- SrS₂ [Immm]: DFT (LDA) unit cell volume 147.7 Å³, number of atoms in the cell 6
- CrB-type ScGa: DFT-r2SCAN unit-cell volume 159.3 Å³, number of formula units Z 4
- CsRb₂ReO₄ [P4̄2c]: SevenNet-0 (machine-learned potential) unit cell volume (Z = 2) 374.7 Å³, volume per atom 23.42 Å³
- Cu₃AuIn₈ [P422]: PET-MAD-S 1.6 (machine-learned potential) volume of the unit cell 241.2 Å³, number of formula units Z 1
- SnMo₂S₈ [C2/m]: rev-vdW-DF2 unit-cell volume (Z = 2) 468.4 Å³
- LiInSi₂O₆ clinopyroxene: DFT-HSE06 unit cell volume (Z = 4) 452.8 Å³
- Pb₂BiO₆ [P3̄]: DFT-r2SCAN volume of the conventional unit cell (Z = 2) 267.7 Å³
- WTi₂SnS₈ [C2/m]: PET-OMAD-S (machine-learned potential) volume of the conventional unit cell 478.3 Å³, number of formula units Z 2
- ZrSi2 [Cmcm]: DFT (LDA) unit cell volume 193.3 Å³, number of formula units Z 4
- 3R graphite (C): rev-vdW-DF2 volume of the unit cell (hexagonal axes, 6 atoms) 52.35 Å³, volume per atom 8.726 Å³
- Cd6SeSTe4 [Cm]: PET-OMat-S (machine-learned potential) volume of the unit cell 801.6 Å³, number of atoms in the cell 24
- KLiSn₂Br₆ [R3]: PET-OMat-S (machine-learned potential) cell volume (hexagonal axes, 30 atoms) 1044 Å³, volume per atom 34.82 Å³
- MoRe₂S₄ [P1̄]: DFT-r2SCAN unit cell volume 271.6 Å³, number of formula units Z 2
- Zr₂ScCo₃ [Immm]: DFT-PBEsol volume of the conventional unit cell 182.7 Å³, number of atoms in the cell 12
- Au₃Cu [I4/mmm]: PET-OMAD-S (machine-learned potential) cell volume (8 atoms) 125.4 Å³, volume per atom 15.67 Å³
- Al₂O₃ [R3m]: DFT-r2SCAN unit cell volume (hexagonal axes, 15 atoms) 135.2 Å³
- Li₂MgCdSb₂ [P4̄m2]: MACE-MPA-0+D3(BJ) (machine-learned potential) unit-cell volume 139.8 Å³, number of atoms in the cell 6
- NaCaAs [P4/nmm]: r²SCAN+rVV10 volume of the conventional unit cell (6 atoms) 177.7 Å³, volume per atom 29.61 Å³
- La₃AgSnS₇ [P6₃]: r²SCAN+rVV10 conventional cell volume (24 atoms) 566.4 Å³
- NiAs-type PtBi: DFT-PBE unit cell volume 94.64 Å³, number of formula units Z 2
- Ti6InGaSe [F-43m]: DFT-HSE06 unit cell volume (36 atoms) 653.3 Å³
- Sc₂Al₅BN₈ [P3m1]: DFT-PBE volume of the unit cell 176.8 Å³, number of atoms in the cell 16
- TiTaMoSi₆ [P2]: SevenNet-l3i5 (machine-learned potential) unit cell volume (9 atoms) 127.2 Å³
- ScPtNiCu [Pmmm]: r²SCAN+SOC cell volume 55.70 Å³, number of formula units Z 1
- La₆CdIn [Fm3̄m]: DFT-r2SCAN unit cell volume (32 atoms) 1044 Å³
- Cd₂Hg₂SeTe₃ [P3m1]: DFT-r2SCAN conventional cell volume (8 atoms) 271.2 Å³
- NbW₃S₈ [P6̄m2]: PBE+D3(BJ) unit cell volume 212.0 Å³, number of atoms in the cell 12
- CaTeO4 [Pbcn]: DFT-r2SCAN unit-cell volume (24 atoms) 332.4 Å³, volume per atom 13.85 Å³
- MgBr₂·4H₂O [P2₁/c]: r²SCAN+rVV10 volume of the unit cell (30 atoms) 345.0 Å³
- NbZrTa₂Si₈ [Amm2]: DFT-r2SCAN volume of the unit cell 368.0 Å³, number of formula units Z 2
- Fe₆In₇GaO₂₁ [Pm]: r²SCAN+U unit cell volume 824.6 Å³, number of atoms in the cell 70
- Zn₃CdSSeTe₂ [Cm]: revPBE0 cell volume 431.6 Å³, number of atoms in the cell 16, volume per atom 26.98 Å³